In the lab, FeF3 (R-3c) shows a density of 3.5 g/cm³ and a = 5.205, c = 13.321 Å (VF3 type). α-iron(III) fluoride was studied in hybrid DFT (HSE06) (remark: not the ground state), where its density equals 3.471 g/cm³, its mean distance to the nearest neighbour equals 1.936 Å, its lattice constant a equals 5.283 Å, its lattice constant c equals 13.40 Å and its mean distance from Fe to its 6 nearest neighbours equals 1.936 Å. Within DFT (r2SCAN), Ni2IrZn8 (space group Cmmm) is found to have a plasma frequency of 5.54 eV, a rms Fermi velocity of 6.38 ×10⁵ m/s, a resistivity times mean free path of 10.7 ×10⁻¹⁶ Ω m², a lowest plasma frequency of 5.21 eV, a highest plasma frequency of 6.11 eV and a resistivity times mean free path along best axis of 9.04 ×10⁻¹⁶ Ω m². Within r2SCAN + SOC, Br8CdIn3K3 (space group R-3m, No. 166) is found to have a valence spin splitting of 0.00 meV, a valence spin splitting coefficient α of 0.00 eV Å, a conduction spin splitting of 0.00 meV and a conduction spin splitting coefficient α of 0.00 eV Å. Within PET-MAD-S 1.6 (machine-learned potential), Co2MoTi (space group I-4m2, No. 119) (at 10 GPa) is found to have a volume of 12.2 Å³/atom. Hf vacancy in Ca2Hf7O16 (space group R-3) (site 18f at 0.0 0.37 0.89) was studied in r2SCAN with HSE06 band edges, where its unpaired electrons (charge +4) equals 0.00, its unpaired electrons (charge +1) equals 1, its unpaired electrons (charge 0) equals 2, its unpaired electrons (charge -3) equals 1 and its unpaired electrons (charge -4) equals 0.00. Within DFT (r2SCAN), Au4La3Rh2 (space group C2/m, No. 12) is found to have a nearest neighbours (La–Rh) of 2.47 Å, a nearest neighbours (Rh–Au) of 2.70 Å and a nearest neighbours (La–Au) of 3.10 Å. Within DFT (r2SCAN), B10PtY2 (space group Pbam, No. 55) is found to have a states at the Fermi level of 0.14 per eV per atom. Within evGW0@r2SCAN, InO6Sc3 (space group R3, No. 146) is found to have a calculated band gap of 5.98 eV.